crystal; symmetry; theory; result
Zn5CdS5Se; P2; r2SCAN+D3(BJ)-ATM; "cell volume V (Z = 1) 248.7 Å³; volume per atom 20.73 Å³"
ZnNiSb2F16; P-1, no. 2; r2SCAN+rVV10; cell volume V (20 atoms) 263.2 Å³
Cs2Te; P63/mmc, no. 194; PBE+D3; "unit cell volume (6 atoms) 297.4 Å³; volume per atom 49.56 Å³"
BaSr5Mg2Ag4; I4/mmm; SevenNet-l3i5 (machine-learned potential); "cell volume V 823.7 Å³; number of atoms in the cell 24; volume per atom 34.32 Å³"